{"formula": "Pu2H5", "sg": "I4_1/amd", "xc": "r2SCAN", "cell volume [Å³]": 303.2, "number of formula units Z": 4}
{"formula": "Al4NiCoLaCa", "sg": "P2_1/m", "xc": "PBEsol", "cell volume (16 atoms) [Å³]": 290.7}
{"formula": "Sn3PdAu3", "sg": "R-3", "xc": "HSE06", "cell volume (hexagonal axes) [Å³]": 955.3, "number of atoms in the cell": 42}
{"formula": "Nb2TiCN2", "sg": "I4/mmm", "xc": "PBEsol", "cell volume (Z = 2) [Å³]": 124.4}
{"formula": "AgNS3", "sg": "R3m", "xc": "r2SCAN", "cell volume (hexagonal axes, Z = 3) [Å³]": 299.6, "volume per atom [Å³]": 19.97}
{"formula": "AlGa2U", "sg": "P4/mmm", "xc": "r2SCAN", "cell volume [Å³]": 77.36, "number of atoms in the cell": 4, "volume per atom [Å³]": 19.34}
{"formula": "MoP (molybdenum monophosphide)", "sg": "P-6m2", "xc": "LDA", "cell volume (2 atoms) [Å³]": 27.96, "volume per atom [Å³]": 13.98}
{"formula": "CsSnI3", "sg": "Pnma", "xc": "r2SCAN+rVV10", "cell volume (20 atoms) [Å³]": 910.8, "volume per atom [Å³]": 45.54}
{"formula": "SnInCuS4", "sg": "I-4", "xc": "PBEsol", "cell volume [Å³]": 321.5, "number of formula units Z": 2, "volume per atom [Å³]": 22.96}
{"formula": "SeO2 (selenious anhydride)", "sg": "Pmc2_1", "xc": "CHGNet 0.3.0+D3(BJ) (machine-learned potential)", "remark": "doubtful: it relaxed to a cell whose proportions differ from the given one's by over 8%", "cell volume (Z = 4) [Å³]": 162.6}
{"formula": "Ag3LaAs2", "sg": "P-3m1", "xc": "PET-MAD-S 1.6 (machine-learned potential)", "cell volume (6 atoms) [Å³]": 126.5}
{"formula": "TiNF (titanium nitride fluoride)", "sg": "P2_1/c", "xc": "optB86b-vdW", "cell volume [Å³]": 123.5, "number of atoms in the cell": 12}
{"formula": "C10Br8", "sg": "P21/c", "xc": "r2SCAN+D3(BJ)-ATM", "cell volume [Å³]": 775.9, "number of atoms in the cell": 36}
{"formula": "Hf4O4TeS3", "sg": "Pmm2", "xc": "r2SCAN+D3(BJ)", "cell volume (12 atoms) [Å³]": 170.7}
{"formula": "ZnAlMn2", "sg": "P4/mmm", "xc": "HSE06", "remark": "doubtful", "cell volume (Z = 1) [Å³]": 62.17, "volume per atom [Å³]": 15.54}
{"formula": "InGeTe", "sg": "R-3m", "xc": "r2SCAN+D3(BJ)", "cell volume (hexagonal axes, Z = 6) [Å³]": 561.4}
{"formula": "InGaAlP3", "sg": "P3m1", "xc": "PBEsol", "cell volume [Å³]": 131.5, "number of atoms in the cell": 6}
{"formula": "Ga8FeHo2", "sg": "P4/mmm", "xc": "r2SCAN", "cell volume [Å³]": 194.9, "number of atoms in the cell": 11, "volume per atom [Å³]": 17.72}
{"formula": "Ga3NSb2", "sg": "Cm", "xc": "HSE06", "cell volume [Å³]": 260.7, "number of formula units Z": 2}
{"formula": "SrO4Br2", "sg": "Ccce", "xc": "rVV10", "cell volume (Z = 4) [Å³]": 484.6, "volume per atom [Å³]": 17.31}
{"formula": "Ni3Co2Th", "sg": "Cmmm", "xc": "r2SCAN", "cell volume [Å³]": 167.2, "number of atoms in the cell": 12}
{"formula": "Na11Zn2O8", "sg": "Pmm2", "xc": "r2SCAN", "cell volume (21 atoms) [Å³]": 289.2, "volume per atom [Å³]": 13.77}
{"formula": "Al8P3As2Sb3", "sg": "Pm", "xc": "PET-OMAD-S (machine-learned potential)", "cell volume [Å³]": 384.7, "number of formula units Z": 1}
{"formula": "WPbS4", "sg": "I4_1/a", "xc": "r2SCAN+rVV10", "cell volume (Z = 4) [Å³]": 602.6, "volume per atom [Å³]": 25.11}
{"formula": "CrAgRbO4", "sg": "P31c", "xc": "r2SCAN", "cell volume [Å³]": 256.3, "number of formula units Z": 2}
{"formula": "CoIr2Ta", "sg": "Ama2", "xc": "LDA", "cell volume (16 atoms) [Å³]": 217.9}
{"formula": "TiCuLa2S6", "sg": "Fm-3m", "xc": "PBEsol", "cell volume (40 atoms) [Å³]": 788.2}
{"formula": "Ta5W4B2", "sg": "Cmmm", "xc": "r2SCAN", "cell volume (Z = 2) [Å³]": 323.6, "volume per atom [Å³]": 14.71}
{"formula": "BaSb2Al2O7", "sg": "R32", "xc": "PBEsol", "cell volume (hexagonal axes) [Å³]": 614.7, "number of formula units Z": 3}
{"formula": "CdCu2SiSe4", "sg": "I-42m", "xc": "WC", "cell volume (Z = 2) [Å³]": 352.7}
{"formula": "ordered ScTe0.5S0.5", "sg": "R-3m", "xc": "r2SCAN+rVV10+SOC", "cell volume (hexagonal axes, 12 atoms) [Å³]": 252.5}
{"formula": "Mg3SiO", "sg": "C2/c", "xc": "r2SCAN+rVV10", "cell volume (60 atoms) [Å³]": 1147}